{"formula": "TiPt3S3Se5", "sg": "Pm, no. 6", "xc": "r²SCAN+D3(BJ)", "unit cell volume [Å³]": 250.6, "number of atoms in the cell": 12, "volume per atom [Å³]": 20.88}
{"formula": "Ba4Hf3SnO12", "sg": "P4/mmm", "xc": "r2SCAN", "unit cell volume (20 atoms) [Å³]": 289.2, "volume per atom [Å³]": 14.46}
{"formula": "AuHO", "sg": "Aem2", "xc": "r²SCAN+D3(BJ)", "unit cell volume (12 atoms) [Å³]": 148.2}
{"formula": "Ga3As2Sb", "sg": "I-4m2, no. 119", "xc": "PET-OMAD-S (machine-learned potential)", "unit cell volume (12 atoms) [Å³]": 294.8, "volume per atom [Å³]": 24.57}
{"formula": "GaGeP", "sg": "P3m1, no. 156", "xc": "r²SCAN+SOC", "unit cell volume [Å³]": 126.8, "number of atoms in the cell": 6, "volume per atom [Å³]": 21.13}
{"formula": "C8H8F6N2O4S2", "sg": "Cc, no. 9", "xc": "r²SCAN+rVV10", "unit cell volume (Z = 4) [Å³]": 1288, "volume per atom [Å³]": 10.73}
{"formula": "TiMo5", "sg": "P-1, no. 2", "xc": "PET-MAD-S 1.6 (machine-learned potential)", "unit cell volume [Å³]": 94.37, "number of atoms in the cell": 6}
{"formula": "bismuth telluride iodide (BiTeI)", "sg": "P63mc, no. 186", "xc": "PET-MAD-S 1.6+D3(BJ) (machine-learned potential)", "unit cell volume (6 atoms) [Å³]": 226.8, "volume per atom [Å³]": 37.80}
{"formula": "Cu2ZnIn2S5", "sg": "I-42d", "xc": "r²SCAN+rVV10", "unit cell volume [Å³]": 1649, "number of atoms in the cell": 80, "volume per atom [Å³]": 20.61}
{"formula": "CdZn2O3", "sg": "R3, no. 146", "xc": "r2SCAN", "unit cell volume (hexagonal axes) [Å³]": 477.4, "number of atoms in the cell": 36}
{"formula": "barium carbodiimide (BaCN2)", "sg": "R-3m, no. 166", "xc": "SCAN+rVV10", "unit cell volume (hexagonal axes) [Å³]": 241.4, "number of atoms in the cell": 12}
{"formula": "Pd4AuCuSn4", "sg": "Pm", "xc": "r²SCAN+rVV10", "unit cell volume (Z = 1) [Å³]": 186.7, "volume per atom [Å³]": 18.67}
{"formula": "CdZnO2", "sg": "P3m1, no. 156", "xc": "PBEsol", "unit cell volume [Å³]": 55.76, "number of formula units Z": 1}
{"formula": "MoSi2C3", "sg": "P3m1, no. 156", "xc": "r2SCAN", "unit cell volume [Å³]": 67.08, "number of atoms in the cell": 6}
{"formula": "ZrScP4", "sg": "P6/mmm, no. 191", "xc": "r2SCAN", "unit cell volume (6 atoms) [Å³]": 99.10, "volume per atom [Å³]": 16.52}
{"formula": "ScNbN2", "sg": "P63/mmc, no. 194", "xc": "r2SCAN", "unit cell volume [Å³]": 86.40, "number of formula units Z": 2}
{"formula": "VP2O7", "sg": "Fdd2", "xc": "r²SCAN+U", "unit cell volume [Å³]": 1027, "number of atoms in the cell": 80}
{"formula": "AuCuZn2", "sg": "Pmmn, no. 59", "xc": "r2SCAN", "unit cell volume (8 atoms) [Å³]": 112.7, "volume per atom [Å³]": 14.09}
{"formula": "TaNbRu6", "sg": "P4/mmm", "xc": "PET-OMAD-S (machine-learned potential)", "unit cell volume [Å³]": 114.2, "number of formula units Z": 1}
{"formula": "ordered Hg0.5Zn0.5Te", "sg": "P3m1, no. 156", "xc": "PBEsol", "unit cell volume [Å³]": 124.8, "number of atoms in the cell": 4}
{"formula": "Sc3SnC", "sg": "Pm-3m", "xc": "r2SCAN", "unit cell volume (5 atoms) [Å³]": 92.55}
{"formula": "HfTi2V2N5", "sg": "R3m, no. 160", "xc": "GFN1-xTB (tight binding)", "remark": "doubtful: it relaxed to a cell whose proportions differ from the given one's by over 8%", "unit cell volume (hexagonal axes, Z = 3) [Å³]": 262.5, "volume per atom [Å³]": 8.748}
{"formula": "CaCo2Ga", "sg": "Pmma", "xc": "r2SCAN", "unit cell volume [Å³]": 136.0, "number of formula units Z": 2}
{"formula": "Ba4PtAu", "sg": "P4/mmm, no. 123", "xc": "r2SCAN", "unit cell volume (Z = 1) [Å³]": 236.1}
{"formula": "MgMn2SeTe2", "sg": "Immm, no. 71", "xc": "r2SCAN", "remark": "not the ground state", "unit cell volume [Å³]": 286.4, "number of atoms in the cell": 12}
{"formula": "rock-salt gallium(III) arsenide", "xc": "LDA", "unit cell volume (Z = 4) [Å³]": 148.6}
{"formula": "Sn4TeSeS6", "sg": "R3m", "xc": "r2SCAN", "unit cell volume (hexagonal axes) [Å³]": 916.4, "number of atoms in the cell": 36}
{"formula": "rock-salt strontium monotelluride", "sg": "Fm-3m, no. 225", "xc": "PET-OMAD-S (machine-learned potential)", "unit cell volume (Z = 4) [Å³]": 288.5}
{"formula": "CsRbK2I4", "sg": "P2/m, no. 10", "xc": "WC", "unit cell volume [Å³]": 370.2, "number of atoms in the cell": 8}
{"formula": "In4AlPAs4", "sg": "Imm2, no. 44", "xc": "r2SCAN", "unit cell volume [Å³]": 533.0, "number of formula units Z": 2}
{"formula": "Au5SbS4", "sg": "P-1", "xc": "r²SCAN+rVV10", "unit cell volume (Z = 2) [Å³]": 457.4}
{"formula": "HfWN2O2", "sg": "Pc, no. 7", "xc": "PBEsol", "unit cell volume (12 atoms) [Å³]": 129.3}